| Crystal | Symmetry | Theory | Result |
|---|---|---|---|
| KInCr2O8 | R-3 | DFT-r2SCAN | basal-plane hole effective mass 7.2 m₀; mh* along c 7.7 m₀ |
| tetragonal Sr4ZrTi3O12 | P4/mmm | DFT-r2SCAN | basal-plane hole effective mass 2.1 m₀; mh* along c 2.9 m₀ |
| monoclinic Na3HoEr2Te6 | C2/m | r2SCAN+rVV10 | hole eff. mass (b direction) 0.36 m₀; a-axis hole effective mass 0.36 m₀; effective mass of holes along c* 2.5 m₀ |
| monoclinic CaGe5Br12 | C2/m | r2SCAN+rVV10 | valence-band hole effective mass at an angle of 13° to a 1.8 m₀; hole eff. mass (b direction) 2.2 m₀; mh at 13° to the (001) plane normal 2.9 m₀ |